According to RPA@r2SCAN, tetragonal HfMn₂AsP (I4mm) has an energy relative to the P4/mmm order of -6.949 meV/atom.